* monoclinic magnesium mercury cadmium antimonide Mg3HgCd2Sb12 [C2, no. 5]: r²SCAN+rVV10 unit cell volume (Z = 2) 1119 Å³, volume per atom 31.07 Å³
* orthorhombic yttrium aluminum tungsten oxide Y11Al20WO48 [F222, no. 22]: DFT (r2SCAN) unit cell volume 3434 Å³, number of formula units Z 4